## glassy Se-In-S-Ge (20 at.% In, 16 at.% S and 14 at.% Ge, balance Se)
r²SCAN+rVV10 results
remark: a learned potential made the glass; this method failed its lab check; its conductivities tend to be low
κ_AF at 600 K: 0.171 W/mK